DFT results

crystal; symmetry; theory; result
CeEu2TaO6; P21/c, no. 14; r2SCAN+U; "field gradient Vzz (Eu) -12.4 ×10²¹ V/m²; field gradient's asymmetry (Eu) 0.55; quadrupole coupling size (Eu) 270 MHz; highest NQR line (Eu) 76.9 MHz; field gradient Vzz (Ta) -5.44 ×10²¹ V/m²; field gradient's asymmetry (Ta) 0.99"
ZnGa4; P-421c, no. 114; r2SCAN meta-GGA; "field gradient Vzz (Zn) -4.14 ×10²¹ V/m²; field gradient's asymmetry (Zn) 0.00; quadrupole coupling size (Zn) 12.2 MHz; highest NQR line (Zn) 3.66 MHz; field gradient Vzz (Ga) 3.15 ×10²¹ V/m²; field gradient's asymmetry (Ga) 0.81"
Ca4NiSn8; Pmm2; r2SCAN meta-GGA; "field gradient Vzz (Ni) -1.97 ×10²¹ V/m²; field gradient's asymmetry (Ni) 0.57; quadrupole coupling size (Ni) 7.71 MHz; highest NQR line (Ni) 4.06 MHz"
CrPdAs; P-62m, no. 189; r2SCAN meta-GGA; "field gradient Vzz (Cr) 0.67 ×10²¹ V/m²; field gradient's asymmetry (Cr) 0.79; quadrupole coupling size (Cr) 2.42 MHz; highest NQR line (Cr) 1.33 MHz"
AgAl2O2(PO4); C2/c, no. 15; r2SCAN meta-GGA; "field gradient Vzz (P) 0.082 ×10²¹ V/m²; field gradient's asymmetry (P) 0.79"
Ba2SiPo2S2; P21/m, no. 11; r2SCAN+rVV10; "field gradient Vzz (Si) 1.12 ×10²¹ V/m²; field gradient's asymmetry (Si) 0.19; field gradient Vzz (S) 9.90 ×10²¹ V/m²; field gradient's asymmetry (S) 0.06; quadrupole coupling size (S) 16.6 MHz; highest NQR line (S) 8.31 MHz"
HfZr2CoRh2Al3; Amm2; r2SCAN meta-GGA; "field gradient Vzz (Rh) 15.9 ×10²¹ V/m²; field gradient's asymmetry (Rh) 0.05"
Sc2NiPdC; P4/mmm, no. 123; r2SCAN meta-GGA; "field gradient Vzz (Sc) -7.88 ×10²¹ V/m²; field gradient's asymmetry (Sc) 0.08; quadrupole coupling size (Sc) 41.9 MHz; highest NQR line (Sc) 8.98 MHz; field gradient Vzz (Ni) -6.70 ×10²¹ V/m²; field gradient's asymmetry (Ni) 0.00"
Sb2O2Se; I4/mmm, no. 139; r2SCAN meta-GGA; "field gradient Vzz (Sb) -8.34 ×10²¹ V/m²; field gradient's asymmetry (Sb) 0.00; quadrupole coupling size (Sb) 109 MHz; highest NQR line (Sb) 32.8 MHz; field gradient Vzz (O) -0.35 ×10²¹ V/m²; field gradient's asymmetry (O) 0.00"
RbKPtSe2; Imm2, no. 44; r2SCAN+rVV10; "field gradient Vzz (Rb) 3.73 ×10²¹ V/m²; field gradient's asymmetry (Rb) 0.63; quadrupole coupling size (Rb) 12.1 MHz; highest NQR line (Rb) 6.41 MHz; field gradient Vzz (K) 1.21 ×10²¹ V/m²; field gradient's asymmetry (K) 1"
Hf3Fe2Rh; P4/mmm, no. 123; r2SCAN meta-GGA; "field gradient Vzz (Fe) 1.18 ×10²¹ V/m²; field gradient's asymmetry (Fe) 0.00; field gradient Vzz (Rh) -3.95 ×10²¹ V/m²; field gradient's asymmetry (Rh) 0.00"
M′-type SmTaO4; -; r2SCAN meta-GGA; "field gradient Vzz (Ta) -28.9 ×10²¹ V/m²; field gradient's asymmetry (Ta) 0.24; quadrupole coupling size (Ta) 2213 MHz; highest NQR line (Ta) 471 MHz"
In2AlCrTe6; C2/c; r2SCAN+rVV10; "field gradient Vzz (In) 8.38 ×10²¹ V/m²; field gradient's asymmetry (In) 0.67; quadrupole coupling size (In) 156 MHz; highest NQR line (In) 25.1 MHz; field gradient Vzz (Al) -1.29 ×10²¹ V/m²; field gradient's asymmetry (Al) 0.02"
TiZn5; Immm, no. 71; r2SCAN meta-GGA; "field gradient Vzz (Ti) -2.60 ×10²¹ V/m²; field gradient's asymmetry (Ti) 0.64; quadrupole coupling size (Ti) 15.5 MHz; highest NQR line (Ti) 3.18 MHz"
Ta12MoO33; C2, no. 5; r2SCAN meta-GGA; "field gradient Vzz (Mo) 7.40 ×10²¹ V/m²; field gradient's asymmetry (Mo) 0.21; quadrupole coupling size (Mo) 3.94 MHz; highest NQR line (Mo) 1.17 MHz"
CsK2O; P-1; r2SCAN+rVV10; "field gradient Vzz (Cs) 11.8 ×10²¹ V/m²; field gradient's asymmetry (Cs) 0.33; quadrupole coupling size (Cs) 0.983 MHz; highest NQR line (Cs) 0.208 MHz; field gradient Vzz (O) -0.76 ×10²¹ V/m²; field gradient's asymmetry (O) 0.59"
C18H14N2O3S; P-1, no. 2; r2SCAN+rVV10; "field gradient Vzz (S) 7.12 ×10²¹ V/m²; field gradient's asymmetry (S) 0.07; quadrupole coupling size (S) 12.0 MHz; highest NQR line (S) 5.98 MHz"
NH4Y(C2O4)(SO4)·H2O; P21/c, no. 14; r2SCAN+rVV10; "field gradient Vzz (N) -0.73 ×10²¹ V/m²; field gradient's asymmetry (N) 0.48; quadrupole coupling size (N) 0.361 MHz; highest NQR line (N) 0.314 MHz; field gradient Vzz (Y) 3.64 ×10²¹ V/m²; field gradient's asymmetry (Y) 0.73"
Au2ZnGa2; P-3m1, no. 164; r2SCAN meta-GGA; "field gradient Vzz (Zn) 6.18 ×10²¹ V/m²; field gradient's asymmetry (Zn) 0.00; quadrupole coupling size (Zn) 18.2 MHz; highest NQR line (Zn) 5.47 MHz; field gradient Vzz (Ga) -4.54 ×10²¹ V/m²; field gradient's asymmetry (Ga) 0.00"
MoCr2MnAl2; P4mm, no. 99; r2SCAN meta-GGA; "field gradient Vzz (Mo) 1.50 ×10²¹ V/m²; field gradient's asymmetry (Mo) 0.00; quadrupole coupling size (Mo) 0.799 MHz; highest NQR line (Mo) 0.240 MHz; field gradient Vzz (Mn) -0.76 ×10²¹ V/m²; field gradient's asymmetry (Mn) 0.00"
Pt2Ge; Pnma, no. 62; r2SCAN meta-GGA; "field gradient Vzz (Ge) 7.43 ×10²¹ V/m²; field gradient's asymmetry (Ge) 0.81; quadrupole coupling size (Ge) 35.2 MHz; highest NQR line (Ge) 5.54 MHz"
NaFeP2O8; P-1, no. 2; r2SCAN+U; "field gradient Vzz (P) 5.96 ×10²¹ V/m²; field gradient's asymmetry (P) 0.03"
UNiGa5; P4/mmm; r2SCAN meta-GGA; "field gradient Vzz (Ni) -3.32 ×10²¹ V/m²; field gradient's asymmetry (Ni) 0.00; quadrupole coupling size (Ni) 13.0 MHz; highest NQR line (Ni) 6.50 MHz"
YSc; C2/m, no. 12; r2SCAN meta-GGA; "field gradient Vzz (Y) -2.36 ×10²¹ V/m²; field gradient's asymmetry (Y) 0.24; field gradient Vzz (Sc) 1.20 ×10²¹ V/m²; field gradient's asymmetry (Sc) 0.98; quadrupole coupling size (Sc) 6.40 MHz; highest NQR line (Sc) 1.23 MHz"
Y2BiH3; C2/m; r2SCAN meta-GGA; "field gradient Vzz (Bi) 11.7 ×10²¹ V/m²; field gradient's asymmetry (Bi) 0.33; quadrupole coupling size (Bi) 119 MHz; highest NQR line (Bi) 19.7 MHz"
C20H16N6O8S2; P-1; r2SCAN+rVV10; "field gradient Vzz (S) 19.0 ×10²¹ V/m²; field gradient's asymmetry (S) 0.78; quadrupole coupling size (S) 31.9 MHz; highest NQR line (S) 17.5 MHz"
RbCaInCl6; P-31c, no. 163; r2SCAN+rVV10; "field gradient Vzz (Rb) -1.33 ×10²¹ V/m²; field gradient's asymmetry (Rb) 0.00; quadrupole coupling size (Rb) 4.31 MHz; highest NQR line (Rb) 2.15 MHz; field gradient Vzz (Ca) 0.77 ×10²¹ V/m²; field gradient's asymmetry (Ca) 0.00"
C18H13NO; C2/c, no. 15; r2SCAN+rVV10; "field gradient Vzz (O) 17.1 ×10²¹ V/m²; field gradient's asymmetry (O) 0.69; quadrupole coupling size (O) 10.6 MHz; highest NQR line (O) 2.95 MHz; field gradient Vzz (N) -11.1 ×10²¹ V/m²; field gradient's asymmetry (N) 0.01"
W2CrMn5B2; P4/mbm, no. 127; r2SCAN meta-GGA; "field gradient Vzz (B) -0.56 ×10²¹ V/m²; field gradient's asymmetry (B) 0.44; quadrupole coupling size (B) 0.550 MHz; highest NQR line (B) 0.283 MHz"
HfTiNi2Cu2Ga2; P-4m2; r2SCAN meta-GGA; "field gradient Vzz (Cu) -0.59 ×10²¹ V/m²; field gradient's asymmetry (Cu) 0.77; quadrupole coupling size (Cu) 3.16 MHz; highest NQR line (Cu) 1.73 MHz"
BaIrSn5; P4/mmm, no. 123; r2SCAN meta-GGA; "field gradient Vzz (Ba) 4.17 ×10²¹ V/m²; field gradient's asymmetry (Ba) 0.00; quadrupole coupling size (Ba) 23.8 MHz; highest NQR line (Ba) 11.9 MHz"
Ba2AgZrS5; Cmc21, no. 36; r2SCAN+rVV10; "field gradient Vzz (Ag) -7.07 ×10²¹ V/m²; field gradient's asymmetry (Ag) 0.38; field gradient Vzz (Zr) -4.18 ×10²¹ V/m²; field gradient's asymmetry (Zr) 0.72; quadrupole coupling size (Zr) 17.8 MHz; highest NQR line (Zr) 4.94 MHz"